Computed values

Formula  Space group  Case  Functional  Eg (HSE06+G0W0+SOC) [eV]  Exchange splitting of the conduction band minimum from G0W0 on top of HSE06 including spin-orbit coupling [eV]  Separation between the CBM and the lowest empty d state in spin-orbit-corrected one-shot GW starting from HSE06 [eV]
Cd2CuO3  Immm  start: HSE06  spin-polarised G0W0 from HSE06 (with r²SCAN+U's spin-orbit coupling added)  1.51  0.00  2.05